## amorphous Al$_{2}$O$_{3}$–GeO$_{2}$ (47.1 mol% Al$_{2}$O$_{3}$, 52.9 mol% GeO$_{2}$)
r²SCAN with HSE06's shift results
remark: a learned potential made the glass
computed E$_{Tauc}$: 4.845 eV
index of refraction at 633 nm: 1.730

## Nb$_{5}$Si$_{2}$As (space group I4/mcm, tetragonal)
r²SCAN results
ħω_p (intraband, unscreened): 4.55 eV
lowest unscreened intraband plasma energy over electric-field directions: 4.41 eV
lowest plasmon frequency: 20.45 eV
plasmonic figure of merit −ε′/ε″ at 633 nm: 0.03
solar absorptance of an opaque sample: 40 %
visible light transmission (VLT) through a 10 nm film: 26 %

## Y2Pd2In (space group P4/mbm)
r²SCAN results
remark: without LO-TO splitting
highest phonon wavenumber at q = 0 (without LO–TO splitting): 179 cm-1

## amorphous Te$_{58}$Sb$_{42}$
r²SCAN+rVV10 results
remark: a learned potential made the glass
mass per unit volume: 5.85 g/cm³

## Cu$_{2}$Ti$_{3}$O$_{8}$ (space group C2/m, monoclinic), neutral titanium monovacancy (VTi) (site 1 of 2), 26-atom cell, chemical potentials of the pure elements
r²SCAN results
remark: not the ground state
E$_{f}$: 12.6 eV

## Sr$_{2}$P$_{4}$O$_{12}$·6H$_{2}$O (space group P-1, triclinic)
r²SCAN results
B/G: 1.96
longitudinal sound velocity: 5.25 km/s
S-wave velocity V$_{S}$: 2.89 km/s
mean sound velocity v$_{m}$: 3.22 km/s
θ$_{Debye}$: 439 K
κ$_{ph}$,min: 1.3 W/(m K)

## orthorhombic SiP, phosphorus-site carbon (CP), 4a site at (0, 0.11, 0.35)
HSE results
remark: further charges may be stable
(-/0) CTL above the VBM: 0.84 eV
(-/0) CTL below the CBM: 1.03 eV

## Cd$_{0.938}$Fe$_{0.062}$Se (space group P6$_{3}$mc, hexagonal), substitutionally disordered alloy
r²SCAN+rVV10 results
enthalpy of formation: -0.7 eV/atom

## MgHfP2 (space group R-3m)
r²SCAN results
bandwidth of hyperbolic dispersion: 0.00 eV
avg. Im ε$_{inter}$ for λ from 800 to 2500 nm: 2.8

## HfZrO4 (space group P21), O 1s core level
HSE results
binding energy with respect to the top of the valence band: 526.54 eV

## AgAlO$_{2}$ (space group P6$_{3}$/mmc, hexagonal), aluminum-site rhenium (ReAl), substituted fraction x = 1/8
r²SCAN results
remark: doubtful: the moment doesn't fit the electron count, so bands are partly filled on this k-mesh
total magnetic moment per cell: 2.801 Bohr magnetons
maximum local spin moment: 1.634 Bohr magnetons

## Hg$_{5}$Al$_{2}$Te$_{8}$ (space group I-4m2, tetragonal)
derived from HSE06 and from an estimate of the branch point (r²SCAN+rVV10) results
shifted charge neutrality level (CNL) relative to the CBM: -0.41 eV

## Y$_{2}$ZnSb$_{4}$ (space group P-4m2, tetragonal), neutral zinc-on-antimony antisite (ZnSb) (site 2 of 3), 28-atom simulation cell
SG4 results
DOS near E$_{F}$ (about ±0.4 eV): 0.332 states/eV per atom

## SrIn$_{2}$GeSi (space group P3m1, trigonal)
r²SCAN results
Bader volume averaged over Sr sites: 20.3 Å^3
Bader volume averaged over In sites: 24.9 Å^3
Bader volume averaged over Ge sites: 31.3 Å^3
Bader volume averaged over Si sites: 30.7 Å^3

## ullmannite-type IrBiSe
r²SCAN results
cell volume per atom: 21 Å3/atom

## In$_{4}$BiAs$_{2}$Sb (space group C2, monoclinic)
HSE results
remark: doubtful: it includes the strain energy of another functional's geometry
ΔE vs. P-4m2 order: 1.170 meV atom⁻¹